* AgTlSe (silver thallium selenide) (Pnma), biaxially strained by -0.8% in the (010) plane: DFT-PBEsol lowest Γ-point phonon frequency excluding acoustic modes (imaginary reported as negative) 23.45 cm^-1
* Nb2 Pt2 Se5 Te3 (P3m1), lattice parameters set to Ti₂Pt₂Se₅Te₃ values: r2SCAN+D3(BJ) calculated energy gap 0.00 eV
* KCaCuCl₄ (potassium calcium copper chloride) (P2₁/m): r2SCAN+rVV10 electron effective mass in a direction tilted 2 degrees from the c axis 0.41 m_0, conduction-band effective mass along b 0.46 m_0, electron effective mass at 2° from the normal to the bc plane 0.57 m_0
* CeCo₂P₂ (cerium cobalt phosphide) (I4/mmm): DFT-r2SCAN Re(ε) at 633 nm 6.3, optical dielectric constant (imaginary part, 633 nm) 25
* Na₃Sn₂TaSe₆ (sodium tin tantalum selenide) (C2/m): r2SCAN+rVV10 Ta–Se nearest-neighbor distance 2.60 angstrom, Sn–Se nearest-neighbor distance 2.90 angstrom, Na–Se nearest-neighbor distance 2.91 angstrom
* C3 N3 Nb2 Zr4 (C2/m): DFT-r2SCAN a-axis lattice constant 5.640 angstrom, b lattice parameter 9.690 angstrom, c lattice constant 5.621 angstrom
* Ba2 F2 S2 Zn1 (P4̄m2): r2SCAN + SOC spin splitting of the valence band 0.00 meV, spin splitting of the conduction band 0.00 meV
* Sc-Mn-Sn compound ScMn₂Sn₂ (I4/mmm): DFT-r2SCAN Im ε_inter at ħω = 3 eV 12, Im ε_inter at ħω = 5 eV 11